When Ca2HfZrO6 (P21/c) (at 600 K) is calculated with r2SCAN meta-GGA, the κL along a is 2.5 W m⁻¹ K⁻¹, the κph ∥ b is 2.2 W m⁻¹ K⁻¹ and the κL along c is 2.7 W m⁻¹ K⁻¹.
We ran r2SCAN meta-GGA on alpha-PbO2-type tin dioxide (Pbcn) (T/K = 600) and found that its κ_lat is 12 W m⁻¹ K⁻¹, its phonon thermal conductivity of the isotopically pure crystal is 12 W m⁻¹ K⁻¹, its κL at 100 nm grain size is 8.1 W m⁻¹ K⁻¹, its phononic thermal diffusivity is 3.8 mm²/s, its constant-volume heat capacity is 3.20 MJ/(m³ K) and its heat-capacity-weighted phonon–phonon linewidth in per cent of frequency is 1.7.
When Sr6Fe(CN2)2N3 (P21212) (T/K = 300) is calculated with r2SCAN meta-GGA, the κL along a is 1.6 W m⁻¹ K⁻¹, the κph ∥ b is 1.0 W m⁻¹ K⁻¹ and the κL along c is 2.2 W m⁻¹ K⁻¹.
When Lu4Zr3O12 (P-1) (T/K = 300) is calculated with r2SCAN meta-GGA, the κ_lat is 4.9 W m⁻¹ K⁻¹, the phonon thermal conductivity of the isotopically pure crystal is 5.0 W m⁻¹ K⁻¹, the κL at 100 nm grain size is 3.2 W m⁻¹ K⁻¹, the phononic thermal diffusivity is 1.9 mm²/s, the constant-volume heat capacity is 2.55 MJ/(m³ K) and the heat-capacity-weighted phonon–phonon linewidth in per cent of frequency is 2.4.